formula; symmetry; functional; m*h (7° off [101]) [m_0]; b-axis hole mass mh,b [m_0]; m*h (3° off [10−1]) [m_0]
monoclinic As2 O9 Pb2 Ti1; No. 14; r2SCAN meta-GGA; 1.6; 3.2; 7.6